Computed values

VNiPt (Cmcm) was studied in r2SCAN meta-GGA, where its unit cell volume (Z = 4) equals 155.9 Å³.
Within r2SCAN meta-GGA, VFe2Si (Fm-3m) is found to have a unit cell volume (Z = 4) of 178.4 Å³.